Al₂ZnSc₃ (P4/mmm) by DFT (PBEsol) => unit cell volume (6 atoms) 111.1 Å³, volume per atom 18.51 Å³
BeCN₂ (I4̄2d) by DFT (r2SCAN) => cell volume 301.4 Å³, number of formula units Z 8
Bi₂Ca₄O (Pnma) by DFT (r2SCAN) => unit cell volume (28 atoms) 791.8 Å³, volume per atom 28.28 Å³
GaNi₃ (I4/mmm) by OFR2 => cell volume (Z = 2) 87.66 Å³
CsF (P63/mmc) by DFT (r2SCAN) => unit cell volume (Z = 4) 215.5 Å³
CrNaF₆ (P1̄) by r2SCAN+U+rVV10 => unit-cell volume 102.1 Å³, number of formula units Z 1
ordered MoTe₁.₅Se₀.₅ (R3m) by r2SCAN+rVV10 => unit-cell volume (hexagonal axes, 36 atoms) 884.9 Å³
GeSi5C6 (P3m1) by DFT (PBEsol) => unit cell volume (12 atoms) 127.2 Å³
AlInScZr (I4/mmm) by PET-OMat-S (machine-learned potential) => conventional cell volume (Z = 4) 333.7 Å³
VAlSr₂O₆ (Fm3̄m) by DFT (PBEsol) => cell volume V (40 atoms) 433.5 Å³
LuScS2 (P-3m1) by DFT (PBEsol) => cell volume (16 atoms) 288.4 Å³
RbNa5S6 (Amm2) by PET-OMat-S+D3(BJ) (machine-learned potential) => unit cell volume (24 atoms) 566.3 Å³, volume per atom 23.59 Å³